Computed values

According to r²SCAN, CaCu5-type NdPt5 has a superconducting temperature at other mu star without 4f moments (0.10) of 1.2 K and a superconducting temperature at other mu star without 4f moments (0.16) of 0.36 K.
According to r²SCAN, cubic Ho4PdGa12 (space group Im-3m, cubic) has a superconducting temperature at other mu star without 4f moments (0.10) of 0.00 K and a superconducting temperature at other mu star without 4f moments (0.16) of 0.00 K.